{"formula": "CsCl-type TlBr", "sg": "#221", "xc": "PET-OMat, harmonic, on a structure that the potential relaxed and DFT didn't", "remark": "too near zero to be told from an imaginary frequency", "zone-center transverse-optic mode frequency ω_TO [cm⁻¹]": 14.8, "observed": "zone-centre TO phonon 43 cm⁻¹ (infrared reflectivity oscillator fit)"}